DFT results

formula; symmetry; method; result
InLa2Rh; Cmcm, orthorhombic; r2SCAN meta-GGA; "plasma frequency 3.29 eV; rms Fermi velocity 4.16 ×10⁵ m/s; resistivity times mean free path 21.8 ×10⁻¹⁶ Ω m²; lowest plasma frequency 1.86 eV; highest plasma frequency 4.13 eV; resistivity times mean free path along best axis 16.1 ×10⁻¹⁶ Ω m²"
Au2BiDy5; I4/mcm, tetragonal; r2SCAN meta-GGA; "plasma frequency 2.24 eV; rms Fermi velocity 2.50 ×10⁵ m/s; resistivity times mean free path 26.4 ×10⁻¹⁶ Ω m²; lowest plasma frequency 2.06 eV; highest plasma frequency 2.55 eV; resistivity times mean free path along best axis 22.1 ×10⁻¹⁶ Ω m²"
Ba3Pt4Zn7; C2/m, monoclinic; r2SCAN meta-GGA; "plasma frequency 3.18 eV; rms Fermi velocity 4.60 ×10⁵ m/s; resistivity times mean free path 24.5 ×10⁻¹⁶ Ω m²; lowest plasma frequency 2.09 eV; highest plasma frequency 3.67 eV; resistivity times mean free path along best axis 19.0 ×10⁻¹⁶ Ω m²"
InLa2Pd2; P4/mbm, tetragonal; r2SCAN meta-GGA; "plasma frequency 3.40 eV; rms Fermi velocity 4.04 ×10⁵ m/s; resistivity times mean free path 18.7 ×10⁻¹⁶ Ω m²; lowest plasma frequency 3.24 eV; highest plasma frequency 3.69 eV; resistivity times mean free path along best axis 17.5 ×10⁻¹⁶ Ω m²"
IrNV2; R3m, rhombohedral; r2SCAN meta-GGA; "plasma frequency 4.65 eV; rms Fermi velocity 3.62 ×10⁵ m/s; resistivity times mean free path 8.88 ×10⁻¹⁶ Ω m²; lowest plasma frequency 3.31 eV; highest plasma frequency 5.19 eV; resistivity times mean free path along best axis 7.24 ×10⁻¹⁶ Ω m²"
CuGaZn4; I4/mcm, tetragonal; r2SCAN meta-GGA; "plasma frequency 6.52 eV; rms Fermi velocity 9.58 ×10⁵ m/s; resistivity times mean free path 11.9 ×10⁻¹⁶ Ω m²; lowest plasma frequency 6.26 eV; highest plasma frequency 6.65 eV; resistivity times mean free path along best axis 11.4 ×10⁻¹⁶ Ω m²"
PdY; Pnma, orthorhombic; r2SCAN meta-GGA; "plasma frequency 3.78 eV; rms Fermi velocity 4.26 ×10⁵ m/s; resistivity times mean free path 15.6 ×10⁻¹⁶ Ω m²; lowest plasma frequency 3.13 eV; highest plasma frequency 4.29 eV; resistivity times mean free path along best axis 12.4 ×10⁻¹⁶ Ω m²"
IrMg4RhSn2; P-6m2, hexagonal; r2SCAN meta-GGA; "plasma frequency 4.90 eV; rms Fermi velocity 6.87 ×10⁵ m/s; resistivity times mean free path 15.8 ×10⁻¹⁶ Ω m²; lowest plasma frequency 2.41 eV; highest plasma frequency 5.75 eV; resistivity times mean free path along best axis 12.2 ×10⁻¹⁶ Ω m²"
Ga4MgSr2Zn3; P-4m2, tetragonal; r2SCAN meta-GGA; "plasma frequency 5.58 eV; rms Fermi velocity 8.07 ×10⁵ m/s; resistivity times mean free path 13.3 ×10⁻¹⁶ Ω m²; lowest plasma frequency 5.25 eV; highest plasma frequency 5.74 eV; resistivity times mean free path along best axis 12.3 ×10⁻¹⁶ Ω m²"
GeIn3Sc4; Pmm2, orthorhombic; r2SCAN meta-GGA; "plasma frequency 3.15 eV; rms Fermi velocity 3.26 ×10⁵ m/s; resistivity times mean free path 16.9 ×10⁻¹⁶ Ω m²; lowest plasma frequency 2.52 eV; highest plasma frequency 4.05 eV; resistivity times mean free path along best axis 10.1 ×10⁻¹⁶ Ω m²"
YInSi; Cmcm; r2SCAN meta-GGA; "plasma frequency 4.86 eV; rms Fermi velocity 6.73 ×10⁵ m/s; resistivity times mean free path 15.1 ×10⁻¹⁶ Ω m²; lowest plasma frequency 4.38 eV; highest plasma frequency 5.48 eV; resistivity times mean free path along best axis 11.9 ×10⁻¹⁶ Ω m²"
As2HfSi2Ti; P4mm, tetragonal; r2SCAN meta-GGA; "plasma frequency 4.72 eV; rms Fermi velocity 6.73 ×10⁵ m/s; resistivity times mean free path 15.5 ×10⁻¹⁶ Ω m²; lowest plasma frequency 2.48 eV; highest plasma frequency 5.51 eV; resistivity times mean free path along best axis 11.6 ×10⁻¹⁶ Ω m²"
Fe6HfZn6; Immm, orthorhombic; r2SCAN meta-GGA; "plasma frequency 3.93 eV; rms Fermi velocity 3.90 ×10⁵ m/s; resistivity times mean free path 16.7 ×10⁻¹⁶ Ω m²; lowest plasma frequency 3.40 eV; highest plasma frequency 4.76 eV; resistivity times mean free path along best axis 13.1 ×10⁻¹⁶ Ω m²"
PdPt3Sn4Sr2; P-4m2, tetragonal; r2SCAN meta-GGA; "plasma frequency 4.54 eV; rms Fermi velocity 6.53 ×10⁵ m/s; resistivity times mean free path 16.0 ×10⁻¹⁶ Ω m²; lowest plasma frequency 3.08 eV; highest plasma frequency 5.12 eV; resistivity times mean free path along best axis 12.1 ×10⁻¹⁶ Ω m²"
Mg4Pd5Bi4; R3m; r2SCAN meta-GGA; "plasma frequency 4.50 eV; rms Fermi velocity 6.99 ×10⁵ m/s; resistivity times mean free path 17.6 ×10⁻¹⁶ Ω m²; lowest plasma frequency 3.49 eV; highest plasma frequency 4.93 eV; resistivity times mean free path along best axis 14.8 ×10⁻¹⁶ Ω m²"
Ga11Mg3; Immm, orthorhombic; r2SCAN meta-GGA; "plasma frequency 6.58 eV; rms Fermi velocity 9.92 ×10⁵ m/s; resistivity times mean free path 12.1 ×10⁻¹⁶ Ω m²; lowest plasma frequency 5.62 eV; highest plasma frequency 7.39 eV; resistivity times mean free path along best axis 9.83 ×10⁻¹⁶ Ω m²"
TiCrAl6; P4/mmm; r2SCAN meta-GGA; "plasma frequency 4.24 eV; rms Fermi velocity 5.85 ×10⁵ m/s; resistivity times mean free path 19.0 ×10⁻¹⁶ Ω m²; lowest plasma frequency 4.06 eV; highest plasma frequency 4.32 eV; resistivity times mean free path along best axis 18.0 ×10⁻¹⁶ Ω m²"
MgPd2Sn; Fm-3m, cubic; r2SCAN meta-GGA; "plasma frequency 7.56 eV; rms Fermi velocity 10.5 ×10⁵ m/s; resistivity times mean free path 9.09 ×10⁻¹⁶ Ω m²"
ZrCrIn5; P4/mmm; r2SCAN meta-GGA; "plasma frequency 4.04 eV; rms Fermi velocity 5.97 ×10⁵ m/s; resistivity times mean free path 20.9 ×10⁻¹⁶ Ω m²; lowest plasma frequency 1.91 eV; highest plasma frequency 4.76 eV; resistivity times mean free path along best axis 16.0 ×10⁻¹⁶ Ω m²"
PdGe2Te4; R-3m; r²SCAN+rVV10; "plasma frequency 2.28 eV; rms Fermi velocity 3.27 ×10⁵ m/s; resistivity times mean free path 36.2 ×10⁻¹⁶ Ω m²; lowest plasma frequency 1.81 eV; highest plasma frequency 2.48 eV; resistivity times mean free path along best axis 33.9 ×10⁻¹⁶ Ω m²"
CuNbPd; I4mm, tetragonal; r2SCAN meta-GGA; "plasma frequency 5.94 eV; rms Fermi velocity 5.10 ×10⁵ m/s; resistivity times mean free path 7.62 ×10⁻¹⁶ Ω m²; lowest plasma frequency 5.12 eV; highest plasma frequency 6.31 eV; resistivity times mean free path along best axis 6.86 ×10⁻¹⁶ Ω m²"
Al2Th; Fd-3m, cubic; r2SCAN meta-GGA; "plasma frequency 4.73 eV; rms Fermi velocity 4.49 ×10⁵ m/s; resistivity times mean free path 10.7 ×10⁻¹⁶ Ω m²"
Mg2Ga5; I4/mmm; r2SCAN meta-GGA; "plasma frequency 4.85 eV; rms Fermi velocity 8.94 ×10⁵ m/s; resistivity times mean free path 19.9 ×10⁻¹⁶ Ω m²; lowest plasma frequency 3.71 eV; highest plasma frequency 5.34 eV; resistivity times mean free path along best axis 16.9 ×10⁻¹⁶ Ω m²"
NiSi2Zr; Cmcm, orthorhombic; r2SCAN meta-GGA; "plasma frequency 3.23 eV; rms Fermi velocity 5.40 ×10⁵ m/s; resistivity times mean free path 27.0 ×10⁻¹⁶ Ω m²; lowest plasma frequency 2.17 eV; highest plasma frequency 3.65 eV; resistivity times mean free path along best axis 21.1 ×10⁻¹⁶ Ω m²"
HfNbZn8Zr2; R3m, rhombohedral; r2SCAN meta-GGA; "plasma frequency 2.93 eV; rms Fermi velocity 3.61 ×10⁵ m/s; resistivity times mean free path 21.8 ×10⁻¹⁶ Ω m²; lowest plasma frequency 1.96 eV; highest plasma frequency 3.32 eV; resistivity times mean free path along best axis 17.1 ×10⁻¹⁶ Ω m²"
Mg5AgIn2; Imm2; r2SCAN meta-GGA; "plasma frequency 6.42 eV; rms Fermi velocity 10.7 ×10⁵ m/s; resistivity times mean free path 13.2 ×10⁻¹⁶ Ω m²; lowest plasma frequency 5.43 eV; highest plasma frequency 7.02 eV; resistivity times mean free path along best axis 11.6 ×10⁻¹⁶ Ω m²"
MgRh3Zn4; P4/mmm, tetragonal; r2SCAN meta-GGA; "plasma frequency 5.27 eV; rms Fermi velocity 7.72 ×10⁵ m/s; resistivity times mean free path 14.0 ×10⁻¹⁶ Ω m²; lowest plasma frequency 3.72 eV; highest plasma frequency 5.89 eV; resistivity times mean free path along best axis 11.2 ×10⁻¹⁶ Ω m²"
Cu2Ga5Y4; P2/m, monoclinic; r2SCAN meta-GGA; "plasma frequency 4.16 eV; rms Fermi velocity 4.60 ×10⁵ m/s; resistivity times mean free path 13.9 ×10⁻¹⁶ Ω m²; lowest plasma frequency 3.07 eV; highest plasma frequency 5.26 eV; resistivity times mean free path along best axis 9.16 ×10⁻¹⁶ Ω m²"
Ni5In3Sn2; Cmcm; r2SCAN meta-GGA; "plasma frequency 4.33 eV; rms Fermi velocity 5.39 ×10⁵ m/s; resistivity times mean free path 14.9 ×10⁻¹⁶ Ω m²; lowest plasma frequency 3.40 eV; highest plasma frequency 5.62 eV; resistivity times mean free path along best axis 9.78 ×10⁻¹⁶ Ω m²"
HfNb15; Pm-3m, cubic; r2SCAN meta-GGA; "plasma frequency 7.24 eV; rms Fermi velocity 5.02 ×10⁵ m/s; resistivity times mean free path 5.07 ×10⁻¹⁶ Ω m²"
AuRhSr4; P4/mmm, tetragonal; r2SCAN meta-GGA; "plasma frequency 1.76 eV; rms Fermi velocity 4.46 ×10⁵ m/s; resistivity times mean free path 72.7 ×10⁻¹⁶ Ω m²; lowest plasma frequency 1.63 eV; highest plasma frequency 1.82 eV; resistivity times mean free path along best axis 68.1 ×10⁻¹⁶ Ω m²"
CaYCo4P4; P4/mmm; r2SCAN meta-GGA; "plasma frequency 3.97 eV; rms Fermi velocity 4.70 ×10⁵ m/s; resistivity times mean free path 15.4 ×10⁻¹⁶ Ω m²; lowest plasma frequency 3.78 eV; highest plasma frequency 4.33 eV; resistivity times mean free path along best axis 12.9 ×10⁻¹⁶ Ω m²"